Calculated properties

C₉H₁₀AgNO₂ (P2₁, no. 4) / r2SCAN+rVV10 / 44 component of the elastic stiffness tensor in Voigt notation: 9.3 GPa / 55 component of the elastic stiffness tensor in Voigt notation: 6.0 GPa / 66 component of the elastic stiffness tensor in Voigt notation: 7.6 GPa / 15 component of the elastic stiffness tensor in Voigt notation: 4.6 GPa / 25 component of the elastic stiffness tensor in Voigt notation: 1.6 GPa / 35 component of the elastic stiffness tensor in Voigt notation: 2.7 GPa
CaO₈P₂Ru (C2/m, no. 12) / r2SCAN / 46 component of the elastic stiffness tensor in Voigt notation: -17.8 GPa
C₈H₁₈Cu₃N₁₂O₆S₂ (P1̄, no. 2) / r2SCAN+rVV10 / 45 component of the elastic stiffness tensor in Voigt notation: 1.6 GPa / 46 component of the elastic stiffness tensor in Voigt notation: 2.1 GPa / 56 component of the elastic stiffness tensor in Voigt notation: 1.2 GPa
BLaNiPt₃ (P6/mmm, no. 191) / r2SCAN / 11 component of the elastic stiffness tensor in Voigt notation: 306 GPa / 12 component of the elastic stiffness tensor in Voigt notation: 127 GPa / 13 component of the elastic stiffness tensor in Voigt notation: 122 GPa / 33 component of the elastic stiffness tensor in Voigt notation: 304 GPa / 44 component of the elastic stiffness tensor in Voigt notation: 61.0 GPa
Au₂Mg₈Ru (Immm, no. 71) / r2SCAN / 44 component of the elastic stiffness tensor in Voigt notation: 56.9 GPa / 55 component of the elastic stiffness tensor in Voigt notation: 50.5 GPa / 66 component of the elastic stiffness tensor in Voigt notation: 35.8 GPa
BBa₂FN₂ (Pnma, no. 62) / r2SCAN / 11 component of the elastic stiffness tensor in Voigt notation: 86.2 GPa / 12 component of the elastic stiffness tensor in Voigt notation: 49.1 GPa / 13 component of the elastic stiffness tensor in Voigt notation: 58.1 GPa / 22 component of the elastic stiffness tensor in Voigt notation: 95.7 GPa / 23 component of the elastic stiffness tensor in Voigt notation: 35.4 GPa / 33 component of the elastic stiffness tensor in Voigt notation: 88.8 GPa
triclinic dimagnesium diborate / r2SCAN / 24 component of the elastic stiffness tensor in Voigt notation: 10.0 GPa / 25 component of the elastic stiffness tensor in Voigt notation: 2.2 GPa / 26 component of the elastic stiffness tensor in Voigt notation: -48.7 GPa / 34 component of the elastic stiffness tensor in Voigt notation: 27.2 GPa / 35 component of the elastic stiffness tensor in Voigt notation: 28.4 GPa / 36 component of the elastic stiffness tensor in Voigt notation: 8.8 GPa
F₆MnSn₂ (C2/c, no. 15) / r2SCAN+U / 44 component of the elastic stiffness tensor in Voigt notation: 13.4 GPa / 55 component of the elastic stiffness tensor in Voigt notation: 9.7 GPa / 66 component of the elastic stiffness tensor in Voigt notation: 12.3 GPa / 15 component of the elastic stiffness tensor in Voigt notation: -0.9 GPa / 25 component of the elastic stiffness tensor in Voigt notation: -3.3 GPa / 35 component of the elastic stiffness tensor in Voigt notation: 3.3 GPa
CuGd₃O₆ (P1̄, no. 2) / r2SCAN / 44 component of the elastic stiffness tensor in Voigt notation: 54.0 GPa / 55 component of the elastic stiffness tensor in Voigt notation: 85.5 GPa / 66 component of the elastic stiffness tensor in Voigt notation: 48.3 GPa / 14 component of the elastic stiffness tensor in Voigt notation: 4.8 GPa / 15 component of the elastic stiffness tensor in Voigt notation: -7.0 GPa / 16 component of the elastic stiffness tensor in Voigt notation: -9.4 GPa
BiAuOS (P21) / r2SCAN / 11 component of the elastic stiffness tensor in Voigt notation: 49.5 GPa / 12 component of the elastic stiffness tensor in Voigt notation: 7.5 GPa / 13 component of the elastic stiffness tensor in Voigt notation: 0.3 GPa / 22 component of the elastic stiffness tensor in Voigt notation: 65.3 GPa / 23 component of the elastic stiffness tensor in Voigt notation: 8.8 GPa / 33 component of the elastic stiffness tensor in Voigt notation: 66.7 GPa
NH₄Gd(C₂O₄)₂·H₂O (P2/c, no. 13) / r2SCAN+rVV10 / 46 component of the elastic stiffness tensor in Voigt notation: 3.9 GPa
AlLa₆Zn₅ (Cmmm, no. 65) / r2SCAN / 11 component of the elastic stiffness tensor in Voigt notation: 91.4 GPa / 12 component of the elastic stiffness tensor in Voigt notation: 15.6 GPa / 13 component of the elastic stiffness tensor in Voigt notation: 37.4 GPa / 22 component of the elastic stiffness tensor in Voigt notation: 92.9 GPa / 23 component of the elastic stiffness tensor in Voigt notation: 36.6 GPa / 33 component of the elastic stiffness tensor in Voigt notation: 71.2 GPa
La₂RhSn₈ (P4/mmm, no. 123) / r2SCAN / 11 component of the elastic stiffness tensor in Voigt notation: 110 GPa / 12 component of the elastic stiffness tensor in Voigt notation: 47.4 GPa / 13 component of the elastic stiffness tensor in Voigt notation: 47.4 GPa / 33 component of the elastic stiffness tensor in Voigt notation: 110 GPa / 44 component of the elastic stiffness tensor in Voigt notation: 35.0 GPa / 66 component of the elastic stiffness tensor in Voigt notation: 41.0 GPa
Ca2Ni4As3P (P-4m2) / r2SCAN / 11 component of the elastic stiffness tensor in Voigt notation: 165 GPa / 12 component of the elastic stiffness tensor in Voigt notation: 72.9 GPa / 13 component of the elastic stiffness tensor in Voigt notation: 89.9 GPa / 33 component of the elastic stiffness tensor in Voigt notation: 179 GPa / 44 component of the elastic stiffness tensor in Voigt notation: 47.1 GPa / 66 component of the elastic stiffness tensor in Voigt notation: 32.7 GPa
GeIr2Se5 (P2/m) / r2SCAN+rVV10 / 46 component of the elastic stiffness tensor in Voigt notation: -2.1 GPa
SrPdAu11 (C2/m) / r2SCAN / 11 component of the elastic stiffness tensor in Voigt notation: 139 GPa / 12 component of the elastic stiffness tensor in Voigt notation: 104 GPa / 13 component of the elastic stiffness tensor in Voigt notation: 104 GPa / 22 component of the elastic stiffness tensor in Voigt notation: 151 GPa / 23 component of the elastic stiffness tensor in Voigt notation: 129 GPa / 33 component of the elastic stiffness tensor in Voigt notation: 157 GPa
BaBiPt (P6̄m2, no. 187) / r2SCAN+rVV10 / 11 component of the elastic stiffness tensor in Voigt notation: 109 GPa / 12 component of the elastic stiffness tensor in Voigt notation: 78.0 GPa / 13 component of the elastic stiffness tensor in Voigt notation: 34.5 GPa / 33 component of the elastic stiffness tensor in Voigt notation: 57.9 GPa / 44 component of the elastic stiffness tensor in Voigt notation: 23.5 GPa
BaSr₃Zn (Pm3̄m, no. 221) / r2SCAN / 11 component of the elastic stiffness tensor in Voigt notation: 32.7 GPa / 12 component of the elastic stiffness tensor in Voigt notation: 5.8 GPa / 44 component of the elastic stiffness tensor in Voigt notation: 8.1 GPa
Na₄NpO₄(OH)₃·2H₂O (P1̄, no. 2) / r2SCAN / 24 component of the elastic stiffness tensor in Voigt notation: -1.0 GPa / 25 component of the elastic stiffness tensor in Voigt notation: -0.3 GPa / 26 component of the elastic stiffness tensor in Voigt notation: -0.6 GPa / 34 component of the elastic stiffness tensor in Voigt notation: -4.7 GPa / 35 component of the elastic stiffness tensor in Voigt notation: -2.1 GPa / 36 component of the elastic stiffness tensor in Voigt notation: 1.7 GPa
Cs₂Na₂O₄Th (C2/m, no. 12) / r2SCAN / 46 component of the elastic stiffness tensor in Voigt notation: -0.9 GPa
Sr5Au2Zn (I4/mcm) / r2SCAN / 11 component of the elastic stiffness tensor in Voigt notation: 43.5 GPa / 12 component of the elastic stiffness tensor in Voigt notation: 19.6 GPa / 13 component of the elastic stiffness tensor in Voigt notation: 20.1 GPa / 33 component of the elastic stiffness tensor in Voigt notation: 37.6 GPa / 44 component of the elastic stiffness tensor in Voigt notation: 13.9 GPa / 66 component of the elastic stiffness tensor in Voigt notation: 14.8 GPa
La₂Li₂Si₃ (Cmcm, no. 63) / r2SCAN / 11 component of the elastic stiffness tensor in Voigt notation: 128 GPa / 12 component of the elastic stiffness tensor in Voigt notation: 34.8 GPa / 13 component of the elastic stiffness tensor in Voigt notation: 44.7 GPa / 22 component of the elastic stiffness tensor in Voigt notation: 145 GPa / 23 component of the elastic stiffness tensor in Voigt notation: 24.9 GPa / 33 component of the elastic stiffness tensor in Voigt notation: 112 GPa
imiterite Ag₂HgS₂ / r2SCAN / 11 component of the elastic stiffness tensor in Voigt notation: 75.0 GPa / 12 component of the elastic stiffness tensor in Voigt notation: 58.8 GPa / 13 component of the elastic stiffness tensor in Voigt notation: 50.2 GPa / 22 component of the elastic stiffness tensor in Voigt notation: 94.7 GPa / 23 component of the elastic stiffness tensor in Voigt notation: 57.7 GPa / 33 component of the elastic stiffness tensor in Voigt notation: 75.0 GPa
brannerite-type manganese(II) metavanadate / r2SCAN+U / 44 component of the elastic stiffness tensor in Voigt notation: 51.7 GPa / 55 component of the elastic stiffness tensor in Voigt notation: 48.9 GPa / 66 component of the elastic stiffness tensor in Voigt notation: 59.0 GPa / 15 component of the elastic stiffness tensor in Voigt notation: -9.4 GPa / 25 component of the elastic stiffness tensor in Voigt notation: -28.5 GPa / 35 component of the elastic stiffness tensor in Voigt notation: -40.9 GPa